{"compound": "monoclinic Ru2Sn3Y3", "space_group": "No. 12", "method": "r2SCAN", "electrons per atom (filled shells, Sn 5p)": 2.8, "band centre from the Fermi level (filled shells, Sn 5p) [eV]": -2.77}
{"compound": "tetragonal Au4RuY5", "space_group": "No. 123", "method": "r2SCAN", "electrons per atom (filled shells, Y 4d)": 2.1, "band centre from the Fermi level (filled shells, Y 4d) [eV]": -2.48, "electrons per atom (filled shells, Ru 4d)": 7.5, "band centre from the Fermi level (filled shells, Ru 4d) [eV]": -1.74, "electrons per atom (filled shells, Au 5d)": 9.6, "band centre from the Fermi level (filled shells, Au 5d) [eV]": -5.08}
{"compound": "orthorhombic C8H3F2NO", "space_group": "No. 19", "method": "r2SCAN+rVV10", "electrons per atom (filled shells, C 2p)": 2.5, "band centre from the valence band top (filled shells, C 2p) [eV]": -5.09, "electrons per atom (filled shells, H 1s)": 0.7, "band centre from the valence band top (filled shells, H 1s) [eV]": -6.03, "electrons per atom (filled shells, O 2p)": 4.6, "band centre from the valence band top (filled shells, O 2p) [eV]": -3.39}
{"compound": "hexagonal Ca5Pb3", "space_group": "No. 186", "method": "r2SCAN", "electrons per atom (filled shells, Pb 6s)": 1.8, "band centre from the valence band top (filled shells, Pb 6s) [eV]": -8.28, "electrons per atom (filled shells, Pb 6p)": 4.1, "band centre from the valence band top (filled shells, Pb 6p) [eV]": -1.38}
{"compound": "Pd2CuSi4", "space_group": "R-3m", "method": "r2SCAN", "electrons per atom (filled shells, Pd 4d)": 9.2, "band centre from the Fermi level (filled shells, Pd 4d) [eV]": -4.66, "electrons per atom (filled shells, Cu 3d)": 9.6, "band centre from the Fermi level (filled shells, Cu 3d) [eV]": -4.28, "electrons per atom (filled shells, Si 3p)": 2.8, "band centre from the Fermi level (filled shells, Si 3p) [eV]": -4.14}
{"compound": "tetragonal AuHfPt2", "space_group": "No. 123", "method": "r2SCAN", "electrons per atom (filled shells, Hf 5d)": 2.9, "band centre from the Fermi level (filled shells, Hf 5d) [eV]": -3.65, "electrons per atom (filled shells, Pt 5d)": 9.0, "band centre from the Fermi level (filled shells, Pt 5d) [eV]": -3.51, "electrons per atom (filled shells, Au 5d)": 9.6, "band centre from the Fermi level (filled shells, Au 5d) [eV]": -4.80}
{"compound": "tetragonal FePd9Sn2", "space_group": "No. 123", "method": "r2SCAN", "electrons per atom (filled shells, Fe 3d)": 6.3, "band centre from the Fermi level (filled shells, Fe 3d) [eV]": -4.16, "electrons per atom (filled shells, Pd 4d)": 9.4, "band centre from the Fermi level (filled shells, Pd 4d) [eV]": -2.79, "electrons per atom (filled shells, Sn 5s)": 1.4, "band centre from the Fermi level (filled shells, Sn 5s) [eV]": -7.66}
{"compound": "Mg3P2", "space_group": "Ia-3", "method": "r2SCAN", "electrons per atom (filled shells, P 3p)": 5.1, "band centre from the valence band top (filled shells, P 3p) [eV]": -1.65}